Calculated properties

compound	symmetry	case	method	formation energy with Fermi level in mid gap [eV]
LaSeF (lanthanum fluoroselenide)	P6_3/mmc	S incorporated on the F sublattice, at the defect's most favorable μ limit	r2SCAN with HSE06 band edges	1.91